Calculated properties

In3Cs2 (I4/mmm) / r2SCAN meta-GGA / volume of the unit cell (20 atoms) 814.6 Å³
ordered Mg0.5Cd0.5Ge2 (P2/m) / DFT (PBEsol) / unit cell volume 128.4 Å³ / number of atoms in the cell 6 / volume per atom 21.40 Å³